We ran r2SCAN on Mg4Ni (I4/m) and found that its conventional cell volume (Z = 2) is 185.9 Å³.